{"formula": "Ta4Mn2N", "sg": "Fd-3m", "xc": "DFT (r2SCAN)", "maximum sphere-projected spin moment [Bohr magnetons]": 2.39, "mean spin splitting ⟨ΔEs⟩ of the filled bands (topmost 1 eV) [eV]": 0.048, "mean spin splitting ⟨ΔEs⟩ of the empty bands (lowest 1 eV) [eV]": 0.034, "highest degree of spin polarisation of an electric current [%]": 25, "altermagnetic stabilisation energy, min E_other − min EAM [meV per magnetic atom]": 6.7}
{"formula": "Sc2TiAuO", "sg": "P4/mmm", "xc": "DFT (r2SCAN)", "reflectivity for light of wavelength 450 nm [%]": 51, "reflectivity for light of wavelength 550 nm [%]": 55, "reflectivity for light of wavelength 633 nm [%]": 51, "reflectivity for light of wavelength 650 nm [%]": 51}
{"formula": "triclinic Cl4Co5Mo4Na2O16", "sg": "P-1", "xc": "r²SCAN+U", "energy above the convex hull [meV atom⁻¹]": 1, "mass density [g/cm3]": 3.91, "lab value": "Cl4Co5Mo4Na2O16 (C2/m): density 3.92 g/cm³ (single crystal, X-ray density, X-ray diffraction)"}
{"formula": "LaY5Sb6", "sg": "C2/m", "xc": "r²SCAN+rVV10", "remark": "metallic, and in good metals electrons carry most of the heat", "Pugh's ductility index (B/G)": 1.64, "longitudinal sound velocity vL [km/s]": 4.40, "transverse sound velocity [km/s]": 2.55, "Debye velocity [km/s]": 2.83, "Debye temperature [K]": 270, "minimum lattice thermal conductivity [W m-1 K-1]": 0.54}
{"formula": "tetragonal DyPS4", "sg": "I4_1/acd", "case": "N-on-S substitution (NS), 32g (0.07, 0.0, 0.84)", "xc": "r²SCAN with HSE06 band edges", "remark": "4f levels left out", "trap depth Ec − Et (3+/+) [eV]": 2.82, "trap level Et − Ev (0/−) [eV]": 0.85, "trap depth Ec − Et (0/−) [eV]": 2.36}
{"formula": "hexagonal Ge3LaV", "sg": "P6_3/mmc", "xc": "DFT (r2SCAN)", "bulk modulus [GPa]": 90}
{"formula": "orthorhombic O5V2", "sg": "Fdd2", "xc": "DFT (r2SCAN)", "electron effective mass for density of states calculations [m_0]": 5.2, "effective density of states in the conduction band at room temperature [cm^-3]": 3e+20, "energy separation to the next conduction band [eV]": 0.23, "hole eff. mass [m_0]": 11, "density of states effective mass of holes [m_0]": 11, "NV (300 K) [cm^-3]": 9e+20}
{"formula": "triclinic Cs2F12RbV3", "sg": "P-1", "xc": "r²SCAN+U", "square root of the per-axis mean-square displacement (MSD) of Cs at 298 K [Å]": 0.164, "square root of the per-axis mean-square displacement (MSD) of Rb at 298 K [Å]": 0.131, "square root of the per-axis mean-square displacement (MSD) of V at 298 K [Å]": 0.096, "square root of the per-axis mean-square displacement (MSD) of F at 298 K [Å]": 0.150}